Computed values

Calculations on Fe3Co (Cmmm) with r²SCAN yield an interband ε2 (0.5 eV) of 34, an interband ε2 (0.75 eV) of 27, an interband ε2 (1 eV) of 28, an interband ε2 (1.25 eV) of 25, an interband ε2 (1.5 eV) of 21 and an interband ε2 (2 eV) of 18.

With r²SCAN, we obtain for Ca2Ag7Al12 (No. 174) an interband ε2 (0.5 eV) of 116, an interband ε2 (0.75 eV) of 91, an interband ε2 (1 eV) of 55, an interband ε2 (1.25 eV) of 41, an interband ε2 (1.5 eV) of 31 and an interband ε2 (2 eV) of 28.

Calculations on Cu3Ag (No. 12) with r²SCAN yield an interband ε2 (3 eV) of 6.3 and an interband ε2 (5 eV) of 5.0.

With r²SCAN, we obtain for FeNiRh6 (No. 123) an interband ε2 (0.5 eV) of 141, an interband ε2 (0.75 eV) of 95, an interband ε2 (1 eV) of 80, an interband ε2 (1.25 eV) of 50, an interband ε2 (1.5 eV) of 45 and an interband ε2 (2 eV) of 34.

With r²SCAN, we obtain for Cu2ZnInS4 (No. 121) an interband ε2 (3 eV) of 2.1 and an interband ε2 (5 eV) of 6.3.

With r²SCAN, we obtain for MgFeRh2 (No. 123) an interband ε2 (0.5 eV) of 11, an interband ε2 (0.75 eV) of 11, an interband ε2 (1 eV) of 19, an interband ε2 (1.25 eV) of 25, an interband ε2 (1.5 eV) of 31 and an interband ε2 (2 eV) of 25.

Calculations on La2FeRu3 (No. 166) with r²SCAN yield an interband ε2 (3 eV) of 19 and an interband ε2 (5 eV) of 9.7.

With r²SCAN, we obtain for Mg2TiRh2 (No. 65) an interband ε2 (0.5 eV) of 54, an interband ε2 (0.75 eV) of 41, an interband ε2 (1 eV) of 33, an interband ε2 (1.25 eV) of 41, an interband ε2 (1.5 eV) of 30 and an interband ε2 (2 eV) of 19.

Calculations on ordered Rh2As0.5P0.5 (No. 123) with r²SCAN yield an interband ε2 (3 eV) of 8.2 and an interband ε2 (5 eV) of 11.

With r²SCAN, we obtain for Ba2SrCaPt (No. 123) an interband ε2 (0.5 eV) of 31, an interband ε2 (0.75 eV) of 29, an interband ε2 (1 eV) of 29, an interband ε2 (1.25 eV) of 20, an interband ε2 (1.5 eV) of 15 and an interband ε2 (2 eV) of 5.8.

With r²SCAN, we obtain for Tb3Ni7B2 (No. 194) an interband ε2 (0.5 eV) of 59, an interband ε2 (0.75 eV) of 56, an interband ε2 (1 eV) of 48, an interband ε2 (1.25 eV) of 39, an interband ε2 (1.5 eV) of 32 and an interband ε2 (2 eV) of 21.

Calculations on Lu4AsS3 (No. 139) with r²SCAN yield an interband ε2 (3 eV) of 2.6 and an interband ε2 (5 eV) of 4.8.

With r²SCAN, we obtain for ScIn5 (Cmmm) an interband ε2 (3 eV) of 12 and an interband ε2 (5 eV) of 3.0.

Calculations on Mg6RhAu5 (No. 65) with r²SCAN yield an interband ε2 (3 eV) of 5.9 and an interband ε2 (5 eV) of 2.7.

Calculations on Ca3LaIn4 (No. 166) with r²SCAN yield an interband ε2 (3 eV) of 7.8 and an interband ε2 (5 eV) of 4.9.

With r²SCAN, we obtain for TaNi2Ru (No. 123) an interband ε2 (0.5 eV) of 31, an interband ε2 (0.75 eV) of 34, an interband ε2 (1 eV) of 36, an interband ε2 (1.25 eV) of 35, an interband ε2 (1.5 eV) of 41 and an interband ε2 (2 eV) of 43.